Calculated properties

| Formula | Space group | Theory | Remark | Energy relative to the I-42d order [meV/atom] |
|---|---|---|---|---|
| CdSiAs2 | Cm, no. 8 | PET-OMat-S (machine-learned potential) | - | 154.4 |
| Ga2AsSb | Amm2, no. 38 | ωB97X | doubtful: it includes the strain energy of another functional's geometry | 15.08 |